Simulation summary

YC in No. 194 by r2SCAN+SOC -> unit cell volume 66.85 Å³, number of formula units Z 2, volume per atom 16.71 Å³
Sc₃Mg₁₂Si in No. 11 by DFT-r2SCAN -> cell volume (Z = 2) 725.8 Å³
In₄AsP₃ in No. 38 by DFT-r2SCAN -> unit-cell volume (16 atoms) 422.6 Å³
Zr2Cd in P63/mmc by DFT-HSE06 -> cell volume 133.5 Å³, number of formula units Z 2, volume per atom 22.24 Å³
Ge₃C₅ in No. 8 by DFT-PBEsol -> volume of the conventional unit cell (16 atoms) 165.5 Å³, volume per atom 10.34 Å³
NaBa₃SiS₃ in No. 50 by DFT-r2SCAN -> cell volume (64 atoms) 2007 Å³
HfCrB₄ in No. 65 by DFT-r2SCAN -> volume of the unit cell (Z = 4) 213.1 Å³, volume per atom 8.880 Å³
ScCd₂SbO₆ in No. 225 by MACE-MPA-0 (machine-learned potential) -> conventional cell volume 519.4 Å³, number of formula units Z 4, volume per atom 12.98 Å³
CuInAsO₅ in No. 55 by r2SCAN+rVV10 -> conventional cell volume 344.6 Å³, number of formula units Z 4
Pt₅PdSi₃ in No. 5 by DFT-PBE -> cell volume 283.8 Å³, number of atoms in the cell 18, volume per atom 15.77 Å³
CsYTlInI₆ in No. 146 by r2SCAN+SOC -> cell volume V (hexagonal axes) 1497 Å³, number of formula units Z 3
Ir₂ZnGa in No. 123 by DFT-r2SCAN -> unit cell volume (4 atoms) 54.51 Å³
Bi2IrSe5 in P-3m1 by r2SCAN+rVV10 -> unit-cell volume (Z = 1) 205.2 Å³
NaSnAs in No. 186 by DFT-PBE -> conventional cell volume 169.5 Å³, number of formula units Z 2
high-pressure orthorhombic WO₂ by r2SCAN+U -> volume of the conventional unit cell (Z = 12) 393.1 Å³, volume per atom 10.92 Å³
Cd₂PbO₄ in No. 55 by optPBE-vdW -> conventional cell volume 198.3 Å³, number of formula units Z 2, volume per atom 14.16 Å³